Crystal	Symmetry	Functional	Result
HfTi4In5	P4/m	PBEsol	volume of the conventional unit cell (10 atoms) 189.2 Å³
delta-CsPbI3	Pnma	vdW-DF3-opt2	unit-cell volume 879.2 Å³; number of atoms in the cell 20
Au4Cu2LiZn2	C2/m	PBEsol	unit cell volume (18 atoms) 261.2 Å³
HfCoGe2	P4/nmm	LDA	unit cell volume (Z = 2) 119.4 Å³
GaSH	P1	rVV10	volume of the unit cell (Z = 2) 114.6 Å³; volume per atom 19.10 Å³
ZnSnN2	P-6m2	PBEsol+D3(BJ)	volume of the unit cell 56.77 Å³; number of atoms in the cell 4
AuGaTe2	P42/mbc	r2SCAN+rVV10	volume of the conventional unit cell 439.0 Å³; number of atoms in the cell 16
InGeTe3	R-3	vdW-DF3-opt1	unit cell volume (hexagonal axes) 931.8 Å³; number of atoms in the cell 30; volume per atom 31.06 Å³
LaAg2Pb2	I4/mmm	SG4	conventional cell volume (10 atoms) 255.3 Å³
YGa2	P6/mmm	PBEsol	unit cell volume (Z = 1) 60.54 Å³; volume per atom 20.18 Å³
BaNi2Ga5	Immm	r2SCAN	unit cell volume 290.6 Å³; number of atoms in the cell 16; volume per atom 18.16 Å³
Fr2Na3ICl4	Cm	HSE06	cell volume V 701.6 Å³; number of formula units Z 2
Cd5ZnS2Te4	P3m1	PBEsol	unit-cell volume (Z = 1) 358.0 Å³; volume per atom 29.83 Å³
Mn6Ge5	C2/m	r2SCAN	cell volume V (Z = 4) 655.2 Å³
Nb2BN	Cmcm	r2SCAN	cell volume 176.6 Å³; number of atoms in the cell 16
Fe2Co	P-1	r2SCAN	cell volume 68.58 Å³; number of atoms in the cell 6
rock-salt indium nitride	-	r2SCAN	cell volume V (8 atoms) 100.9 Å³; volume per atom 12.61 Å³
Cu7Al	Fm-3m	r2SCAN+D3(BJ)-ATM	conventional cell volume 372.7 Å³; number of atoms in the cell 32
NaAlHfPbO6	R3	PBEsol	unit cell volume (hexagonal axes) 356.9 Å³; number of formula units Z 3
C12H8N2Se4	P-1	r2SCAN+D3(BJ)	unit-cell volume 320.1 Å³; number of atoms in the cell 26
TlAcSe2	R-3m	r2SCAN	conventional cell volume (hexagonal axes) 415.2 Å³; number of formula units Z 3; volume per atom 34.60 Å³
Ba4Al4P4ON	Cmmm	SevenNet-0 (machine-learned potential)	unit-cell volume (Z = 2) 702.1 Å³
LaRhSn2	Cmcm	r2SCAN	cell volume 380.2 Å³; number of formula units Z 4
ordered Cd0.2Hg0.8Te	I-4	r2SCAN	unit cell volume 709.2 Å³; number of atoms in the cell 20